Calculated properties

Ga2Te2Se (Imm2, #44); r2SCAN+rVV10; cell volume 293.3 Å³; number of atoms in the cell 10
La5Ge3 (P63/mcm); BEEF-vdW; cell volume 492.6 Å³; number of formula units Z 2; volume per atom 30.79 Å³
V3Al2O6 (Fddd, #70); r2SCAN+U; cell volume (88 atoms) 857.1 Å³
ScBa3O (Pm-3m, #221); WC; cell volume (Z = 1) 160.4 Å³; volume per atom 32.08 Å³
Sn2TiAs4 (P-3m1, #164); r2SCAN+rVV10; cell volume 179.2 Å³; number of formula units Z 1; volume per atom 25.60 Å³
RhZn13 (C2/m); DFT-PBEsol; cell volume 393.9 Å³; number of atoms in the cell 28
Hg8SeTe7 (P3m1, #156); DFT (r2SCAN); cell volume 556.8 Å³; number of atoms in the cell 16; volume per atom 34.80 Å³
Zn6Si2NF (Fm-3m); DFT (r2SCAN); cell volume (40 atoms) 582.0 Å³
ZnHg2MgTe4 (P3m1, #156); DFT (LDA); cell volume (8 atoms) 253.5 Å³
NbV2N3 (P-6, #174); rSCAN; cell volume 60.28 Å³; number of formula units Z 1
IrRe3 (Pm-3m); WC; cell volume (Z = 1) 57.83 Å³
Bi3Ga2In (P3m1, #156); PET-OMAD-S (machine-learned potential); cell volume (6 atoms) 202.4 Å³
Zr2MgN3 (Cmmm, #65); DFT (r2SCAN); cell volume 277.4 Å³; number of atoms in the cell 24; volume per atom 11.56 Å³
Ti (Pm-3n, #223); DFT-PBEsol; cell volume (8 atoms) 133.8 Å³
MnCu2I4 (I-42m, #121); HSEsol; cell volume (Z = 2) 439.7 Å³; volume per atom 31.41 Å³
CuNb2 (I4/mcm, #140); hybrid DFT (HSE06); cell volume (12 atoms) 191.5 Å³
Ga2Rh4Ba2AsP (Amm2, #38); r2SCAN+D3(BJ)-ATM+SOC; cell volume (20 atoms) 414.2 Å³
PdZn6Co (P4/mmm, #123); DFT-PBEsol; cell volume 104.1 Å³; number of formula units Z 1
ZnCoBa2N (P4/mmm, #123); DFT-PBEsol; cell volume (5 atoms) 113.4 Å³
ScNaSe2 (I41/amd, #141); DFT-PBE; cell volume (16 atoms) 367.1 Å³
Li2SrSiTe4 (I-42m); r2SCAN+rVV10; cell volume 474.2 Å³; number of atoms in the cell 16; volume per atom 29.64 Å³
K2PtSb2 (Cmcm); DFT-PBE; cell volume (20 atoms) 676.2 Å³
Ge5S4Se6 (C2/m); r2SCAN+D3(BJ); cell volume 648.5 Å³; number of atoms in the cell 30
Hg2SO4 (P2/c, #13); r2SCAN+rVV10; cell volume (Z = 2) 229.3 Å³
CuPdVO6 (P42nm); DFT (r2SCAN); cell volume (18 atoms) 179.1 Å³
hcp Co (P63/mmc); DFT (LDA); cell volume (2 atoms) 20.00 Å³
GaCu3Ta2 (P2/m, #10); PET-OMat-S (machine-learned potential); cell volume (Z = 1) 88.26 Å³; volume per atom 14.71 Å³
Ti2Sb (P63/mmc, #194); DFT-PBEsol; cell volume 105.7 Å³; number of atoms in the cell 6
GaAlN2 (P-4m2, #115); TPSS; cell volume (8 atoms) 88.48 Å³
YLa3Cs4S8 (R-3m, #166); r2SCAN+rVV10; cell volume (hexagonal axes, Z = 3) 1507 Å³; volume per atom 31.39 Å³
C18H12CuS12 (P-1, #2); HSE06+D3(BJ); cell volume (Z = 1) 525.3 Å³
InCd2Ba2 (Immm, #71); HSEsol; cell volume 335.9 Å³; number of atoms in the cell 10